Crystal & Space group & Theory & Result \\
\hline
SnZn5Y6 & Immm, no. 71 & r2SCAN & field gradient Vzz (Sn) 0.85 ×10²¹ V/m²; field gradient's asymmetry (Sn) 0.49 \\
Ta5Cu & C2/m & r2SCAN & field gradient Vzz (Cu) -1.48 ×10²¹ V/m²; field gradient's asymmetry (Cu) 0.44; quadrupole coupling size (Cu) 7.85 MHz; highest NQR line (Cu) 4.05 MHz \\
PdYBaSe3 & P21/m, no. 11 & r2SCAN+rVV10 & field gradient Vzz (Ba) -3.62 ×10²¹ V/m²; field gradient's asymmetry (Ba) 0.82; quadrupole coupling size (Ba) 20.6 MHz; highest NQR line (Ba) 11.4 MHz; field gradient Vzz (Y) 1.60 ×10²¹ V/m²; field gradient's asymmetry (Y) 0.24 \\
RhBiTeO6 & P-31c, no. 163 & r2SCAN & field gradient Vzz (Bi) -14.1 ×10²¹ V/m²; field gradient's asymmetry (Bi) 0.00; quadrupole coupling size (Bi) 144 MHz; highest NQR line (Bi) 24.0 MHz; field gradient Vzz (Rh) -1.59 ×10²¹ V/m²; field gradient's asymmetry (Rh) 0.00 \\
BaAu10Al2 & Fmmm & r2SCAN & field gradient Vzz (Ba) 3.62 ×10²¹ V/m²; field gradient's asymmetry (Ba) 0.40; quadrupole coupling size (Ba) 20.6 MHz; highest NQR line (Ba) 10.6 MHz; field gradient Vzz (Al) -0.42 ×10²¹ V/m²; field gradient's asymmetry (Al) 0.45 \\
ordered YTe0.5S0.5 & R3m, no. 160 & r2SCAN+rVV10 & field gradient Vzz (Te) 6.10 ×10²¹ V/m²; field gradient's asymmetry (Te) 0.00; field gradient Vzz (S) -1.62 ×10²¹ V/m²; field gradient's asymmetry (S) 0.00; quadrupole coupling size (S) 2.72 MHz; highest NQR line (S) 1.36 MHz \\
Pt2Y2La & P4/mbm, no. 127 & r2SCAN & field gradient Vzz (La) 9.25 ×10²¹ V/m²; field gradient's asymmetry (La) 0.00; quadrupole coupling size (La) 46.1 MHz; highest NQR line (La) 9.87 MHz; field gradient Vzz (Y) 8.52 ×10²¹ V/m²; field gradient's asymmetry (Y) 0.40 \\
Pt3ZrCa2Si4 & P-4m2, no. 115 & r2SCAN & field gradient Vzz (Ca) 1.22 ×10²¹ V/m²; field gradient's asymmetry (Ca) 0.60; quadrupole coupling size (Ca) 1.20 MHz; highest NQR line (Ca) 0.247 MHz; field gradient Vzz (Zr) 3.14 ×10²¹ V/m²; field gradient's asymmetry (Zr) 0.00 \\